Computed values

Formula  Space group  Theory  Result
MgGe4O9  No. 150  r2SCAN  net magnetic moment 0.00 μB/formula unit
NiPt  No. 166  r2SCAN  net magnetic moment 1.08 μB per formula unit